With PBE+D3(BJ), we obtain for rhombohedral GaSbTe3 in R3m, #160 a volume of the conventional unit cell (hexagonal axes) of 428.8 Å³ and a number of atoms in the cell of 15.

Calculations on HfTiSi in P4/nmm with PET-OMat-S (machine-learned potential) yield a volume of the conventional unit cell of 103.6 Å³, a number of formula units Z of 2 and a volume per atom of 17.27 Å³.

With mBEEF, we obtain for Lu2CS in P63/mmc a volume of the conventional unit cell (8 atoms) of 139.5 Å³ and a volume per atom of 17.44 Å³.

With HSE06, we obtain for triclinic Ba3SrSi8O8N8 in P1, #1 a volume of the conventional unit cell of 380.5 Å³ and a number of formula units Z of 1.

Calculations on cubic SrB6 (strontium hexaboride) in Pm-3m, #221 with PET-OMAD-S (machine-learned potential) yield a volume of the conventional unit cell (Z = 1) of 72.74 Å³.

With r2SCAN+rVV10, we obtain for Al3As2Sb in P3m1 a volume of the conventional unit cell of 149.0 Å³ and a number of formula units Z of 1.

Calculations on orthorhombic Ca2Ni5Zn5 in Cmmm, #65 with r2SCAN yield a volume of the conventional unit cell of 358.6 Å³ and a number of atoms in the cell of 24.

Calculations on monoclinic Cs3Bi3Se5S in Cm, #8 with r2SCAN yield a volume of the conventional unit cell (Z = 2) of 808.9 Å³.

Calculations on vacancy-ordered double perovskite Cs2HfBr6 in Fm-3m with PBEsol yield a volume of the conventional unit cell (36 atoms) of 1255 Å³.

With PBE+D3(BJ), we obtain for orthorhombic Sr4BiSb in Cmmm, #65 a volume of the conventional unit cell of 900.0 Å³ and a number of formula units Z of 4.

With LDA, we obtain for orthorhombic TaW3Mo2 in Cmm2, #35 a volume of the conventional unit cell (Z = 2) of 186.7 Å³.

With PBEsol, we obtain for SnGe in F-43m a volume of the conventional unit cell of 228.4 Å³, a number of atoms in the cell of 8 and a volume per atom of 28.55 Å³.

Calculations on rhombohedral Zr5S8 in R-3m, #166 with PBEsol yield a volume of the conventional unit cell (hexagonal axes) of 789.5 Å³ and a number of formula units Z of 3.

Calculations on K2B4O7 in P-1 with MACE-MPA-0 (a learned potential that was trained on PBE), at its own relaxed structure and not DFT's yield a volume of the conventional unit cell of 656.8 Å³ and a number of atoms in the cell of 52.

Calculations on NbCo2Cu3Al2 in P3m1 with SevenNet-0 (machine-learned potential) yield a volume of the conventional unit cell of 106.8 Å³ and a number of formula units Z of 1.

With vdW-DF3-opt1, we obtain for MoWAl4 in Cmmm a volume of the conventional unit cell (12 atoms) of 182.1 Å³ and a volume per atom of 15.17 Å³.